DFT results

## Cs₃SeTaTe₃ [R3m]
DFT (PBEsol) results
elastic constant C11: 14.18 GPa
elastic constant C12: 9.05 GPa
elastic constant C13: 8.67 GPa
elastic constant C33: 21.62 GPa
elastic constant C44: 4.90 GPa

## TaCoNiPt [F-43m]
DFT (PBEsol) results
remark: doubtful: the cell is unstable against strain in DFT
elastic constant C11: 199.9 GPa
elastic constant C12: 300.4 GPa
elastic constant C44: 137.1 GPa

## α-As2Te3 [C2/m]
vdW-DF2 results
elastic constant C11: 23.6 GPa
elastic constant C12: 7.1 GPa
elastic constant C13: 6.7 GPa